Simulation summary

Zr2MoPd (P4/mmm)
functional: r²SCAN
unit-cell volume: 74.12 Å³
number of atoms in the cell: 4

CdCuMg2O4 (Pmm2)
functional: rev-vdW-DF2
cell volume V: 97.13 Å³
number of atoms in the cell: 8

metacinnabar (mercury sulfide)
functional: LDA
conventional cell volume (8 atoms): 193.9 Å³

Ga$_{2}$Al$_{3}$N$_{5}$ (R3m, no. 160)
functional: r²SCAN
unit cell volume (hexagonal axes): 324.5 Å³
number of formula units Z: 3
volume per atom: 10.82 Å³

Ta$_{2}$F (Fmmm, no. 69)
functional: GGA-PBEsol
cell volume V: 188.2 Å³
number of atoms in the cell: 12

Mn$_{3}$Al$_{2}$SiO$_{10}$(OH)$_{2}$ (Pm, no. 6)
functional: r²SCAN+rVV10
unit cell volume: 161.2 Å³
number of atoms in the cell: 20

indium phosphide
functional: GGA-PBE
cell volume V: 212.2 Å³
number of formula units Z: 4

VPd$_{2}$Au (Cmcm, no. 63)
functional: HISS
remark: not the ground state; doubtful
cell volume V: 256.9 Å³
number of formula units Z: 4
volume per atom: 16.06 Å³

rock-salt PbSe (Fm-3m)
functional: LDA
unit cell volume (Z = 4): 219.6 Å³
volume per atom: 27.45 Å³

HfZrNbN$_{3}$ (C2, no. 5)
functional: PET-OMAD-S (machine-learned potential)
volume of the unit cell (12 atoms): 134.7 Å³

Cu$_{3}$AsS$_{4}$ (Pmn2$_{1}$, no. 31)
functional: PBE+D3(BJ)
volume of the conventional unit cell: 289.4 Å³
number of formula units Z: 2

Ga2Al2PSb3 (Pmm2)
functional: r²SCAN
conventional cell volume (8 atoms): 213.9 Å³

Sr$_{2}$ScCuO$_{6}$ (Fm$\bar{3}$m, no. 225)
functional: MS-PBEl
unit cell volume: 496.4 Å³
number of atoms in the cell: 40
volume per atom: 12.41 Å³

Si7Ge (Cm)
functional: PET-OMAD-S (machine-learned potential)
unit cell volume (16 atoms): 324.9 Å³

Th$_{2}$N$_{2}$Te (I4/mmm, no. 139)
functional: r²SCAN+rVV10
unit cell volume (10 atoms): 218.6 Å³

VMoIr$_{10}$ (Imm2, no. 44)
functional: SevenNet-0 (machine-learned potential)
conventional cell volume (Z = 2): 347.5 Å³